Computed values

r2SCAN+U predicts that the (20-1) surface of Ti3V2O9 [C2/c] (ending in O over TiO, O and V2O, from the bulk band edges) has a conduction band minimum below the vacuum level of 4.71 eV. HSE06 predicts that a (11-1) slab of thallium(I) trithiocarbonate [C2/c, monoclinic] (terminated by S over TlS, from the bulk band edges) has a conduction band minimum below the vacuum level of 3.51 eV. HSE06 predicts that the (100) surface of Ba4Cu2O7 [P21/c] (ending in Ba2O2 over Cu2O3, from the bulk band edges) has a conduction band minimum below the vacuum level of 1.55 eV. r2SCAN+rVV10 predicts that the (10-17) surface of Ca4MgSe5 [R-3m] (ending in half a plane of Mg over Se, from the bulk band edges) has a conduction band minimum below the vacuum level of 2.49 eV.